formula & space group & system & method & remark & result & expt. \\
\hline
tetragonal Hf1 Pt2 Ru1 & P4/mmm, no. 123 & - & r2SCAN meta-GGA & - & bulk modulus B$_{0}$ 256 GPa & - \\
anti-K2NiF4-type Ca$_{4}$Bi$_{2}$O & - & (110) face, outermost layer half a layer of Ca, subsurface Ca$_{2}$Bi$_{2}$O & r2SCAN+rVV10 & - & Δz of surface Ca (positive away from the slab center) -0.27 Å & - \\
Zr4NiPd & P4/mcc & - & r2SCAN meta-GGA & - & mean atomic volume 19.3 Å^3/atom & - \\
orthorhombic Ag2 Ca1 Se4 Sn1 & I222, no. 23 & - & r2SCAN and r2SCAN+rVV10 & - & ω$_{LO}$,max 253 cm^-1 & - \\
monoclinic C$_{12}$H$_{10}$Br$_{2}$FeN$_{2}$O$_{6}$ & P2$_{1}$/c, no. 14 & - & r2SCAN+rVV10 & - & calculated electronic band gap of a single layer 0.93 eV; calculated smallest vertical gap between same-spin bands of the free-standing layer 0.94 eV & - \\
ZrTi4Co5 & P4/mmm & - & r2SCAN meta-GGA & - & R(450 nm) 54 %; R(550 nm) 49 %; R(633 nm) 48 %; R(650 nm) 48 % & - \\
monoclinic Co1 Cr3 Nb1 Ta1 & P2/m, no. 10 & (1+1) SL & SOGGA & - & N(E) within ~0.4 eV of E$_{F}$ 1.307 states/eV per atom; spin polarisation of the electronic states near the Fermi level -0.69 %; maximum local spin moment 0.398 μB & - \\
rhombohedral Cr1 Ir3 & R$\bar{3}$m, no. 166 & - & DFT (PBEsol) & - & mean atomic volume 13.5 Å^3/atom & - \\
cubic MnSb$_{2}$ (manganese diantimonide) & Pa$\bar{3}$, no. 205 & - & r2SCAN meta-GGA & - & E$_{form}$ -0.08 eV/atom & - \\
Na2DyTmSe4 & P2/m & - & HSE06 hybrid DFT & 4f levels left out & calculated E$_{g}$^dir 2.64 eV & - \\
monoclinic Cu1 La2 Rh1 & P2$_{1}$/m, no. 11 & - & r2SCAN meta-GGA & - & N_5d(E$_{F}$) of La in states/(eV·La atom) 0.94; N_4f(E$_{F}$) of La in states/(eV·La atom) 0.083; N_4d(E$_{F}$) of Rh in states/(eV·Rh atom) 0.22; N_3d(E$_{F}$) of Cu in states/(eV·Cu atom) 0.063 & - \\
CuFeV2O7 & C2 & - & r2SCAN+U & - & ΔE$_{hull}$ 12 meV/atom; crystal density 4.18 g/cc & - \\
hexagonal Au2 In1 Sb1 & P$\bar{6}$m2, no. 187 & - & r2SCAN meta-GGA & - & average Bader charge of Au -0.59 e; average Bader charge of In 0.81 e; average Bader charge of Sb 0.37 e & - \\
orthorhombic Ag1 Ca4 Cu1 N2 & Amm2, no. 38 & - & r2SCAN meta-GGA & - & bulk modulus B$_{0}$ 55 GPa & - \\
ZrAlGe & Cmcm & - & rMS-RPBEl & - & mean atomic volume 18.3 Å^3/atom & - \\
triclinic In1 P1 S2 Se2 & P1, no. 1 & at 600 kelvin & r2SCAN+rVV10 & - & intragranular κ$_{lat}$ along the a axis (grain size 100 nm) 0.93 W/mK; κ$_{L}$ ∥ b (within one 100 nm grain) 0.92 W/mK; single-grain lattice thermal conductivity κ$_{l}$ (c axis, 100 nm grain) 1.1 W/mK & - \\
Nb5AlP2 & I4/mcm & - & r2SCAN meta-GGA & - & λ$_{e}$-ph 0.50; Σλ_ν/λ for the three lowest phonon branches (ν = 1–3) 7 %; superconducting transition temperature 1.7 K; superconducting Tc from anisotropic theory 1.8 K; McMillan T$_{c}$ 1.9 K; critical temperature T$_{c}$ estimated with the Allen–Dynes equation 1.9 K & - \\
orthorhombic Cs2 Ni1 Pd1 Se4 Tl2 & Pmn2$_{1}$, no. 31 & (2+2) SL & r2SCAN-L & doubtful & reciprocal of the direction-averaged inverse hole effective mass 1.970 m₀ & - \\
Al(111)/tetragonal zirconia-structured ZrO$_{2}$(001) interface & - & - & r2SCAN+rVV10 with HSE06 band edges & - & n-SBH 0.92 eV & Al on ZrO2: Schottky barrier for electrons 1.6 eV (film, internal photoemission) \\
scheelite-type yttrium orthovanadate & - & at 300 kelvin & r2SCAN meta-GGA & - & 50% thermal conductivity accumulation frequency at 100 nm grain size 105 cm^-1; 90% thermal conductivity accumulation frequency at 100 nm grain size 278 cm^-1 & - \\
Y3Sb & P42/n & - & r2SCAN+rVV10 & - & number of electrons outside the atoms per formula unit 0.03 & - \\
Ba2LaZrO6 & C2/m & -0.8% uniaxial strain along [010] & DFT (PBEsol) & - & lowest optical-branch frequency at the BZ center (negative for an imaginary mode) 63.82 cm^-1 & - \\
orthorhombic Ca1 Cu2 O4 & Pmna, no. 53 & electrons & r2SCAN+SOC & The undoped crystal's own electrons and holes change the coefficient by 10 μV/K or more up to 10¹⁸ per cm³ at 900 K, and the second set's often at heavier doping and lower temperature too. Those values hang on the gap, and on giving electrons and holes the same relaxation time. r2SCAN usually makes a gap too narrow & thermoelectric power at 900 K and a carrier density of 1e+18 cm⁻³ -538 μV/K; thermoelectric power at 900 K and a carrier density of 1e+19 cm⁻³ -610 μV/K; thermoelectric power at 900 K and a carrier density of 1e+20 cm⁻³ -422 μV/K; thermoelectric power at 900 K and a carrier density of 1e+21 cm⁻³ -225 μV/K & - \\
tetragonal As1 O1 Sb1 Sr4 & I4mm, no. 107 & - & r2SCAN+rVV10 & - & ΔE$_{hull}$ 0.0 meV/atom; cohesive energy 4.22 eV/atom; crystal density 4.62 g/cc; formation energy per atom including spin-orbit coupling -1.865 eV/atom & - \\
tetragonal Hf1 Ir6 Ru1 & P4/mmm, no. 123 & - & r2SCAN meta-GGA & - & real part ε$_{1}$ of the complex permittivity for 633 nm light -7.2; imaginary part of the relative permittivity at 633 nm 35 & - \\
R-3m B13C2(0001) on Ibam SiSe2(100) & - & - & r2SCAN+rVV10 & - & closest atomic contact across the interface 2.00 Å & - \\
tetragonal Cu2 Hg1 S4 Sn1 & I$\bar{4}$2m, no. 121 & +0.75% (001) biaxial strain & MACE-MPA-0 (machine-learned potential) & without LO-TO splitting & highest phonon wavenumber at q = 0 (without LO–TO splitting) 313 cm^-1 & - \\
rhombohedral La1 O1 Sb1 Zn1 & R$\bar{3}$m, no. 166 & - & r2SCAN meta-GGA & - & shortest La–O distance 2.31 Å; shortest Zn–Sb distance 2.62 Å & - \\
Zn5Se3STe & Cm & - & DFT (PBEsol) & - & polycrystalline longitudinal sound velocity 4.388 km s⁻¹; isotropic aggregate V$_{S}$ 2.329 km s⁻¹; Debye temperature Θ$_{D}$ from the average sound velocity 273.7 K & - \\
tetragonal Hg1 Mg1 P4 Si2 & I$\bar{4}$, no. 82 & Si-site vacancy (VSi), crystallographic site 2d, (x, y, z) = (0, 0.5, 0.75) & r2SCAN with HSE06 band edges & further charges may be stable & number of unpaired electrons (q = +2) 0.00; number of unpaired electrons (q = 0) 0.00; number of unpaired electrons (q = -1) 1; number of unpaired electrons (q = -2) 0.00; number of unpaired electrons (q = -4) 0.00 & - \\
Zr2Nb2C3 & C2/m & - & r2SCAN meta-GGA & - & rigidity modulus 141 GPa; E 344 GPa & - \\
monoclinic Fe2 Ni2 Pd3 & C2/m, no. 12 & - & r2SCAN meta-GGA & - & μ$_{0M}$ 1.13 T; spin polarisation at the Fermi level -65 % & - \\